orthorhombic Ba2GdCu3O7
functional: r2SCAN+U
total spin moment: 0.00 μB per formula unit

MnFe4SiB2 [C2/m]
functional: DFT-r2SCAN
net magnetic moment: 11.54 μB/formula unit